{"formula": "tetragonal HfTaCu₂Ge₄", "sg": "P4mm", "xc": "DFT (r2SCAN)", "plasma energy ħω_p [eV]": 3.49, "Fermi velocity vF (rms) [×10⁵ m/s]": 6.74, "resistivity–mean free path product (ρλ) [×10⁻¹⁶ Ω m²]": 28.3, "ωp,min [eV]": 1.88, "maximum Drude plasma frequency [eV]": 4.06, "figure of merit ρλ along the optimal transport axis [×10⁻¹⁶ Ω m²]": 21.3}